Task: estimate the r²SCAN result for orthorhombic MgRhSi2 (space group Cmcm).
Answer: mean Bader charge (Mg) 1.62 e, mean Bader charge (Rh) -1.73 e and mean Bader charge (Si) 0.06 e

Q: What does r²SCAN+U and HSE06 give for ZnNiMnO4 (space group P4122)?
A: The electronic permittivity is 5.16, the ionic permittivity is 5.77, the refractive index is 2.27, the birefringence is 0.018, the reflectance below the gap is 0.151 and the electronic polarisability is 9.84 Å³ per formula unit.